Cs2SnGeTe4 (space group P2_1/c) by r2SCAN+rVV10 → cell volume 1333 Å³, number of formula units Z 4